First-principles data

GW (G0W0@PBE) predicts that ordered Ga₀.₅Al₀.₅N (#156) ((0001)-plane biaxial strain: +1%) has a calculated band-gap energy of 4.22 eV.

hybrid DFT (HSE06) predicts that PbPdF₄ (#140) has a calculated band-gap energy of 3.05 eV.

DFT (PBE) predicts that Sc₃PbSe₄ (#221) has a calculated band-gap energy of 0.00 eV.

hybrid DFT (HSE06) gives Ra₂ScSbO₆ (#225) a calculated band-gap energy of 5.04 eV.

hybrid DFT (HSE06) predicts that Ba₂PbTeO₆ (#148) has a calculated band-gap energy of 3.06 eV.

WC predicts that NbCo₂Al (#123) has a calculated band-gap energy of 0.00 eV.

DFT (r2SCAN) gives EuPdGe (#62) a calculated band-gap energy of 0.00 eV.

DFT (PBEsol) predicts that SrPbSn₂O₆ (#123) has a calculated band-gap energy of 1.41 eV.

DFT (PBE) predicts that NaMg₂As₂H (#156) has a calculated band-gap energy of 0.95 eV.

HSE06@PBE gives silver nitrate (AgNO₃) (#167) a calculated band-gap energy of 3.36 eV.

hybrid DFT (HSE06) predicts that Na₂BeSnS₄ (#121) has a calculated band-gap energy of 3.26 eV.

hybrid DFT (HSE06) predicts that CsSn (#63) has a calculated band-gap energy of 0.00 eV.

hybrid DFT (HSE06) gives Ag₁₁Sb₅Si₆Te₂₂ (#5) a calculated band-gap energy of 0.54 eV.

optB88-vdW predicts that perovskite Ti₃AlC has a calculated band-gap energy of 0.00 eV.

PBE0@PBE predicts that CaCN2 (R-3m) has a calculated band-gap energy of 5.60 eV.

r²SCAN+D4 predicts that ordered Li₃MoI₄.₅Br₁.₅ (#189) has a calculated band-gap energy of 2.33 eV.